## Nb3SeS3 (P63/m)
r²SCAN+rVV10 results
volume of the unit cell: 283.9 Å³
number of formula units Z: 2
volume per atom: 20.28 Å³

## cubic RuSe₂
DFT (r2SCAN) results
cell volume V (12 atoms): 212.9 Å³
volume per atom: 17.74 Å³

## hexagonal Th₇Rh₃ (P6₃mc)
DFT (r2SCAN) results
conventional cell volume: 545.6 Å³
number of atoms in the cell: 20
volume per atom: 27.28 Å³

## Ir
DFT (r2SCAN) results
cell volume V (4 atoms): 56.86 Å³

## NaGeI3 (P21/m)
DFT (PBE) results
volume of the unit cell (Z = 2): 417.5 Å³
volume per atom: 41.75 Å³

## BiSbO4 (Pnna)
DFT (r2SCAN) results
volume of the conventional unit cell: 323.0 Å³
number of atoms in the cell: 24

## trigonal NiCu₁₀Al₃ (P3m1)
DFT (PBEsol) results
volume of the unit cell (14 atoms): 168.6 Å³
volume per atom: 12.04 Å³

## hexagonal W₅B₂₁ (P6₃/m)
DFT (LDA) results
unit cell volume: 430.0 Å³
number of atoms in the cell: 52

## trigonal KAlBiH (P3m1)
r²SCAN50 results
cell volume V (Z = 1): 102.7 Å³

## tetragonal HgTlAlTe₄ (I4̄)
PET-OMAD-S (machine-learned potential) results
unit cell volume (14 atoms): 462.2 Å³

## rhombohedral HfSiO₄ (R3̄m)
MACE-MPA-0 (machine-learned potential) results
unit cell volume (hexagonal axes, 18 atoms): 169.3 Å³

## Pd3PtSe4S4 (P-1)
DFT (PBEsol) results
unit-cell volume: 247.7 Å³
number of formula units Z: 1

## rhombohedral Sr₂CdWO₆ (R3̄)
DFT (r2SCAN) results
unit cell volume (hexagonal axes, 30 atoms): 410.7 Å³

## tetragonal BiZnO₂Br (P4mm)
r²SCAN+rVV10 results
volume of the unit cell: 93.80 Å³
number of formula units Z: 1

## orthorhombic Pr₃NiGe₂ (Pnma)
DFT (PBE) results
unit cell volume: 604.6 Å³
number of atoms in the cell: 24

## monoclinic Lu₁₂Y₁₁MoO₂₆(O₂)₁₁ (Cm)
DFT (r2SCAN) results
unit cell volume: 1793 Å³
number of formula units Z: 2

## La3PdAg3 (Imm2)
DFT (r2SCAN) results
volume of the conventional unit cell: 374.4 Å³
number of atoms in the cell: 14

## PbSnSSe (Pm)
rev-vdW-DF2 results
volume of the conventional unit cell (8 atoms): 215.3 Å³

## tetragonal CsBaTeF (P4/nmm)
DFT (r2SCAN) results
unit cell volume (8 atoms): 276.1 Å³

## monoclinic Cd₂Fe₃O₈ (C2)
DFT (r2SCAN) results
volume of the conventional unit cell (Z = 2): 297.2 Å³

## tetragonal Li₃PS₄ (I4̄2m)
PET-MAD-S 1.6+D3(BJ) (machine-learned potential) results
unit cell volume (Z = 2): 303.1 Å³

## K (Fm-3m)
PET-MAD-S 1.6 (machine-learned potential) results
conventional cell volume (4 atoms): 306.7 Å³

## tetragonal In₄GaBr₅ (I4/m)
r²SCAN+rVV10 results
unit cell volume: 673.2 Å³
number of atoms in the cell: 20
volume per atom: 33.66 Å³

## orthorhombic VW₃Se₈ (Imm2)
rev-vdW-DF2 results
unit cell volume (24 atoms): 489.3 Å³

## orthorhombic NiCu (Pmmn)
DFT (PBEsol) results
conventional cell volume (Z = 2): 43.52 Å³

## monoclinic V₃WCo₄Ge₄ (Pm)
MACE-MPA-0 (machine-learned potential) results
volume of the unit cell: 155.9 Å³
number of formula units Z: 1

## C9H10CoO9 (P-1)
r²SCAN+U+rVV10 results
unit cell volume: 530.7 Å³
number of formula units Z: 2

## monoclinic C₂H₄N₂Se₂ (P2₁/c)
rVV10 results
volume of the conventional unit cell (20 atoms): 270.4 Å³

## trigonal AgCu₂Al (P3̄m1)
EAM (force field) results
cell volume: 58.59 Å³
number of atoms in the cell: 4

## cubic TiPdAgSi (F4̄3m)
DFT (PBEsol) results
cell volume V: 237.5 Å³
number of atoms in the cell: 16
volume per atom: 14.84 Å³

## rhombohedral Ru₄Sn₃Si (R3)
PET-OMat-S (machine-learned potential) results
conventional cell volume (hexagonal axes): 397.4 Å³
number of formula units Z: 3

## hexagonal Ta₄SnC₂P (P6̄m2)
DFT (r2SCAN) results
unit cell volume: 116.7 Å³
number of atoms in the cell: 8